* monoclinic InAlGaP2As (C2, monoclinic): GFN1-xTB (tight binding) volume 23 Å³/atom